Q: What does DFT-HSE06 give for a La–La defect pair ($\mathrm{La_{Hf}}$–$\mathrm{La_{Hf}}$) in o-HfO$_{2}$ (Pca2$_{1}$) (remark: the host may rearrange around La_Hf–La_Hf(+1))?
A: The transition level above valence band (+1/0) is 0.69 eV and the transition level below conduction band (+1/0) is 5.40 eV.

Task: estimate the r²SCAN with HSE06 band edges result for N incorporated on the O sublattice in brannerite-type ZnV$_{2}$O$_{6}$ (C2/m) (4i site at (0.31, 0, 0.43)) (remark: further charges may be stable).
Answer: transition level above valence band (+3/+2) 1.29 eV, transition level below conduction band (+3/+2) 2.52 eV, transition level above valence band (+2/+1) 1.80 eV, transition level below conduction band (+2/+1) 2.01 eV, transition level above valence band (+1/-1) 1.96 eV and transition level below conduction band (+1/-1) 1.86 eV

Task: estimate the DFT-r2SCAN result for Zr incorporated on the Al site in glassy Al$_{0.2857}$Mg$_{0.1429}$O$_{0.5714}$ (site average) (remark: the same calculation in HSE06 failed its lab check; a learned potential made the glass).
Answer: transition level above valence band (+1/0) 4.23 eV, transition level above valence band (0/-1) 3.63 eV and transition level above valence band (+1/-1) 3.93 eV

Q: What does DD-RSH-CAM give for N incorporated on the O sublattice in In2 Mo1 O10 Te2 (P2$_{1}$/c) (reduced coordinates (0.08, 0.05, 0.33), position 4e)?
A: The transition level above valence band (0/-1) is 2.17 eV and the transition level below conduction band (0/-1) is 2.62 eV.

Q: What does r²SCAN with HSE06 band edges give for a missing O atom in dolomite-type MgSn(BO$_{3}$)$_{2}$ (remark: further charges may be stable)?
A: The transition level above valence band (+2/0) is 2.83 eV and the transition level below conduction band (+2/0) is 3.01 eV.

Task: estimate the DD-RSH-CAM result for H at an interstitial site in N1 O3 P1 Sr2 (Pnma).
Answer: transition level above valence band (+1/-1) 4.36 eV and transition level below conduction band (+1/-1) 2.32 eV

Task: estimate the r²SCAN+rVV10 with HSE06 band edges result for Al incorporated on the Te sublattice in tellurite (TeO$_{2}$) (remark: further charges may be stable).
Answer: transition level above valence band (0/-1) 0.89 eV and transition level below conduction band (0/-1) 2.40 eV

Task: estimate the r²SCAN with HSE06 band edges result for As vacancy in FeAs4 (C2221) (site 8c at 0.22 0.48 0.7).
Answer: transition level above valence band (-1/-2) 1.07 eV and transition level below conduction band (-1/-2) 0.43 eV

Q: What does r²SCAN with HSE06 band edges give for interstitial H in CuBO2 (I-42d)?
A: The transition level above valence band (+1/0) is 1.46 eV, the transition level below conduction band (+1/0) is 1.45 eV, the transition level above valence band (0/-1) is 2.19 eV and the transition level below conduction band (0/-1) is 0.71 eV.

Task: estimate the r²SCAN with HSE06 band edges result for Co incorporated on the Zr sublattice in copper indium zirconium selenide CuInZrSe$_{3}$ (Cmcm) (remark: further charges may be stable).
Answer: transition level above valence band (-2/-3) 0.46 eV and transition level below conduction band (-2/-3) 0.33 eV

Q: What does DFT-HSE06 give for a vacancy–Y defect pair ($\mathrm{v_{O}}$–$\mathrm{Y_{Zr}}$) in zircon (ZrSiO$_{4}$)?
A: The transition level above valence band (+1/-1) is 3.67 eV and the transition level below conduction band (+1/-1) is 2.78 eV.

Task: estimate the r²SCAN with HSE06 band edges result for a missing O atom in O12 Se1 Y6 (R-3) (18f site, fractional coordinates 0.04, 0.18, 0.89) (remark: further charges may be stable).
Answer: transition level above valence band (+2/+1) 1.78 eV, transition level below conduction band (+2/+1) 2.14 eV, transition level above valence band (+1/0) 1.79 eV and transition level below conduction band (+1/0) 2.13 eV

Task: estimate the DFT-r2SCAN result for an As–As defect pair ($\mathrm{As_{Te}}$–$\mathrm{As_{Te}}$) in zinc-blende CdTe (remark: a lower state of As_Te–As_Te(+1) may be missing).
Answer: transition level above valence band (+2/+1) -0.16 eV

Q: What does r²SCAN+rVV10 with HSE06 band edges give for N incorporated on the S sublattice in Cu1 S3 Sb1 (R-3)?
A: The transition level above valence band (0/-1) is 0.06 eV and the transition level below conduction band (0/-1) is 0.81 eV.

Task: estimate the DFT-HSE06 result for the O self-interstitial in CaGeO$_{3}$ perovskite (Pnma).
Answer: transition level above valence band (+1/0) 0.69 eV, transition level below conduction band (+1/0) 3.20 eV, transition level above valence band (0/-2) 3.82 eV and transition level below conduction band (0/-2) 0.06 eV

Q: What does DFT-HSE06 give for N incorporated on the S sublattice in silver tantalum sulfide AgTaS$_{3}$ (Cmcm) (8f site, fractional coordinates 0, 0.33, 0.57)?
A: The transition level above valence band (+1/0) is 0.36 eV and the transition level below conduction band (+1/0) is 0.03 eV.

Q: What does r²SCAN with HSE06 band edges give for Mg incorporated on the Al sublattice in rhombohedral AlF$_{3}$ (remark: further charges may be stable)?
A: The transition level above valence band (0/-1) is 3.17 eV and the transition level below conduction band (0/-1) is 7.34 eV.

Q: What does DFT-r2SCAN give for a Mg–B defect pair ($\mathrm{Mg_{B}}$–$\mathrm{B_{N}}$) in h-BN (P6$_{3}$/mmc) (remark: B_N–Mg_B(-3) has rearranged away from the named sites; B_N–Mg_B(-3) may not be converged)?
A: The transition level above valence band (-1/-3) is 4.57 eV.

Q: What does r²SCAN+rVV10 with HSE06 band edges give for Si incorporated on the N sublattice in CuC$_{3}$NH$_{4}$I (P-1)?
A: The transition level above valence band (+1/0) is 0.35 eV, the transition level below conduction band (+1/0) is 1.68 eV, the transition level above valence band (0/-1) is 1.19 eV and the transition level below conduction band (0/-1) is 0.84 eV.

Q: What does DFT-r2SCAN give for a vacancy–N defect pair ($\mathrm{v_{O}}$–$\mathrm{N_{O}}$) in quartz-type GeO$_{2}$ (remark: N_O–v_O(+1) has rearranged away from the named sites; N_O–v_O(0) has rearranged away from the named sites)?
A: The transition level above valence band (+1/0) is 2.44 eV.

Task: estimate the DFT-HSE06 result for a missing Al atom in α-Al$_{2}$O$_{3}$ (remark: v_Al(+2) can rearrange into a lower defect; the host may rearrange around v_Al(+2); the host may rearrange around v_Al(+1); v_Al can rearrange into a lower defect).
Answer: transition level above valence band (+2/+1) 0.72 eV and transition level below conduction band (+2/+1) 7.39 eV

Q: What does DFT-r2SCAN give for a Li–Li defect pair ($\mathrm{Li_{i}}$–$\mathrm{Li_{Ga}}$) in monoclinic Ga$_{2}$O$_{3}$?
A: The transition level above valence band (+1/0) is 0.19 eV and the transition level above valence band (0/-1) is 0.37 eV.

Task: estimate the DFT-r2SCAN result for Al on Sc's site next to a vacancy of O in cubic Sc2O3 (Ia-3) (remark: at or just beyond a band edge in HSE06).
Answer: transition level above valence band (-1/-2) 4.86 eV

Task: estimate the DFT-HSE06 result for Ba incorporated on the Cs sublattice in Cs1 N1 O2 (P3$_{1}$21) (remark: further charges may be stable).
Answer: transition level above valence band (+1/0) 3.47 eV and transition level below conduction band (+1/0) 0.83 eV